Computed values

| compound | space group | case | theory | result |
|---|---|---|---|---|
| tetragonal LiY(BH4)4 | P-42m | conduction-band electrons | r2SCAN with spin–orbit coupling | Seebeck coefficient α for a doping density of 1e+18/cm³ at 300 K -674 uV/K; Seebeck coefficient α for a doping density of 1e+19/cm³ at 300 K -476 uV/K; Seebeck coefficient α for a doping density of 1e+20/cm³ at 300 K -280 uV/K; Seebeck coefficient α for a doping density of 1e+21/cm³ at 300 K -99 uV/K |
| monoclinic potassium cadmium platinum oxide (K3Cd2PtO6) | C2/m | - | r²SCAN | ΔE_f -1.25 eV per atom |
| tetragonal NbNi6Al intermetallic | P4/mmm | - | r²SCAN | plasma frequency along the a axis 2.3 eV; plasma energy along the c axis 2.0 eV |
| orthorhombic Ho2SiO4S | Pbcm | at 600 K | r²SCAN | median free path of the heat carriers 8.2 nm; median group velocity of heat-carrying phonons 2.4 km s⁻¹; thermal-conductivity-weighted median phonon lifetime 3.9 ps |
| cubic TiCuAuIn intermetallic | F-43m | - | r²SCAN | Ti 3d orbital occupancy per atom 3.0; band center ε_3d − E_F of occupied Ti states -2.09 eV; Cu 3d orbital occupancy per atom 9.7; band center ε_3d − E_F of occupied Cu states -3.48 eV; Au 5d orbital occupancy per atom 9.5; band center ε_5d − E_F of occupied Au states -5.84 eV |
| cubic lithium palladium germanide (Li2PdGe) | F-43m | wavelength: 633, thickness: 10 | r2SCAN, from the optical spectrum | ħω_p (Drude) 7.45 eV |
| Bi2ZnTiO6 | P1 | - | G0W0 with spin-orbit coupling | theoretical band-gap energy 4.25 eV |
| tetragonal potassium lithium strontium hydride (KLi2SrH5) | P4/mmm | - | r²SCAN | zz component of the K electric-field-gradient tensor in its principal axis system 1.71 ×10²¹ V/m²; η of the EFG at K 0.00; K quadrupolar coupling constant C_Q (absolute value) 2.49 MHz; highest NQR transition frequency for K 1.24 MHz; zz component of the Li electric-field-gradient tensor in its principal axis system -0.015 ×10²¹ V/m²; η of the EFG at Li 0.00 |